Q: What does DFT-PBEsol give for AlB₂N₂P [P3m1, trigonal] (-1.5% biaxial strain in the (0001) plane)?
A: The lowest optical phonon at the zone centre (negative if imaginary) is 163.8 cm⁻¹.

Task: estimate the MACE-MPA-0 (machine-learned potential) result for La₂ScAlO₆ [P4/mmm, tetragonal].
Answer: lowest optical phonon at the zone centre (negative if imaginary) -94.71 cm⁻¹

Task: estimate the DFT-PBEsol result for BeZnSeTe [P3m1, trigonal] (-1.5% biaxial strain in the (0001) plane).
Answer: lowest optical phonon at the zone centre (negative if imaginary) 57.12 cm⁻¹, mean lattice thermal conductivity at 300 K 22.77 W/(m K), lattice thermal conductivity across the c axis at 300 K 24.60 W/(m K), lattice thermal conductivity along the c axis at 300 K 19.12 W/(m K) and mean lattice thermal conductivity at 300 K with a single isotope of each element 25.11 W/(m K)

Q: What does PET-MAD-S 1.6 (machine-learned potential) give for Hg5Se2Te3 [R-3m]?
A: The lowest optical phonon at the zone centre (negative if imaginary) is -57.48 cm⁻¹.